Crystal, Symmetry, Theory, Result
Ca2InTaO6, #123, SevenNet-0 (machine-learned potential), unit cell volume 136.9 Å³; number of formula units Z 1
Sc2CoAl4Ge2, #139, r2SCAN, unit cell volume 302.4 Å³; number of formula units Z 2
TiPtHg, #129, SG4, unit cell volume 103.7 Å³; number of atoms in the cell 6
AgHgO, P4/mmm, revPBE, unit cell volume 58.68 Å³; number of formula units Z 1
IrPdZnGa, #216, r2SCAN, unit cell volume 221.9 Å³; number of atoms in the cell 16
In2Ga, C2/m, SG4, unit cell volume 273.6 Å³; number of formula units Z 4
ThMn2Al2Si, #65, r2SCAN, unit cell volume 206.8 Å³; number of atoms in the cell 12; volume per atom 17.23 Å³
RbW2MoO8, #164, r²SCAN+U, unit cell volume 222.1 Å³; number of formula units Z 1